First-principles data

We ran DFT (LDA) on Fe₂Mn₂NaKAs₄ [Cmm2] (remark: another spin order may be lower) and found that its magnetic moment is 5.06 μB/formula unit.
When NbTaTi₂O₈ [Immm] is calculated with LAK (remark: another spin order may be lower), the total spin moment per formula unit is 2.01 μB.
When ZnHg₂TeSe₂ [Cmc2₁] is calculated with r²SCAN+rVV10, the total magnetic moment is 0.00 μB per formula unit.
We ran AM05 on Sr4Cr2C [I41/amd] (remark: not the ground state) and found that its net moment per formula unit is 10.68 μB.